DFT results

KInCl2 (Cmcm) by r²SCAN+rVV10 => net moment 0.00 μB/formula unit
PdZn8In7P8S8 (R3m) by B3LYP => net magnetic moment 0.00 μB/formula unit
wurtzite-derived Mg2SbN3 by DFT-HSE06 => net magnetic moment 0.00 μB per formula unit
NaClF2 (R-3m) by DFT-r2SCAN => total magnetization 0.00 μB per formula unit
Na4LiAlS4 (I222) by DFT-HSE06 => total magnetic moment 0.00 μB per formula unit
EuMgH4 (Cmc2_1) by DFT-r2SCAN => magnetic moment per formula unit 7.00 μB
RbKNp2Cl8 (P-1) by r²SCAN+rVV10 => magnetic moment 0.00 μB per formula unit
sanmartinite (zinc tungstate) by r²SCAN+U+rVV10 => magnetic moment per formula unit 0.00 μB
RaNiP2O7 (P2_1/c) by r²SCAN+U (remark: the magnetic order is undecided) => total magnetization 0.00 μB per formula unit
Ti6Fe2Co3Ir (I4mm) by rev-vdW-DF2 (remark: another spin order may be lower) => total magnetization per formula unit 2.94 μB
Cu2VTe3 (P2_1/m) by r²SCAN+D3(BJ) (remark: other calculations of this phase find no net moment) => net moment per formula unit 1.34 μB
Cu11Hg6ZnSn5BTe24 (P1) by HSEsol => total magnetic moment 0.00 μB/formula unit
Na9Ho8F33 (P1) by DFT-r2SCAN (remark: 4f moments left out) => total magnetic moment 0.00 μB/formula unit
NaNdFeWO6 (P2_1) by r²SCAN+U (remark: 4f moments left out) => net magnetic moment 0.00 μB/formula unit
CeRhPt (Imma) by DFT-r2SCAN => net moment per formula unit 1.0 μB
Fe3TlS3 (P6_3/m) by DFT-PBE (remark: another spin order may be lower) => total magnetic moment per formula unit 6.00 μB
Ca4As2O (I-42d) by r²SCAN+rVV10 => total spin moment per formula unit 0.00 μB
NpBr4 (I41/amd) by OFR2 (remark: another spin order may be lower) => total spin moment 3.0 μB/formula unit
TiSi31 (I-43m) by DFT-r2SCAN => total magnetic moment 0.00 μB per formula unit
scheelite-type lutetium orthovanadate (I4_1/a) by r²SCAN+rVV10 => total spin moment 0.00 μB per formula unit
VWN2 (Pbcm) by DFT-r2SCAN (remark: the magnetic order is undecided) => total magnetic moment per formula unit 0.00 μB
LiBe2GaS4 (I-4) by DFT-r2SCAN => net moment per formula unit 0.00 μB
Pd3Se (Cmcm) by DFT-r2SCAN => total spin moment per formula unit 0.00 μB
HfFeGe2 (P4/nmm) by DFT-r2SCAN => net magnetic moment 0.00 μB per formula unit
Zn8FeGa3O9N3 (P1) by DFT-r2SCAN => total spin moment 0.00 μB per formula unit
Fe4SeTe3 (P4mm) by PBE+D3(BJ) (remark: another spin order may be lower) => total spin moment per formula unit 7.81 μB
TiNiAl2 (P4/mmm) by r²SCAN+rVV10 => net magnetic moment 0.00 μB per formula unit
V6CrGe (Pm-3) by DFT-r2SCAN => magnetic moment per formula unit 0.11 μB
Fe2Al (P-3m1) by DFT-r2SCAN => total magnetization per formula unit 4.80 μB
MnTcO4 (I4_1md) by DFT-r2SCAN => net moment per formula unit 0.00 μB
Ba3RuP3 (Cmce) by DFT-r2SCAN (remark: the magnetic order is undecided) => net moment 0.00 μB/formula unit
Mn2Co2C (P4/mmm) by DFT-r2SCAN => magnetic moment per formula unit 9.51 μB